Computed values

Calculations on orthorhombic Cl1 Cs1 F3 I1 (Immm) with r2SCAN+rVV10 yield a cell volume of 574.1 Å³ and a number of formula units Z of 4.